{"formula": "BiCo2Sc5", "sg": "P4/mmm, No. 123", "xc": "r2SCAN+rVV10", "shear modulus [GPa]": 47, "Young's modulus [GPa]": 117}
{"formula": "Sc3O", "sg": "P63/mcm, No. 193", "xc": "r²SCAN", "shear modulus [GPa]": 55, "Young's modulus [GPa]": 137}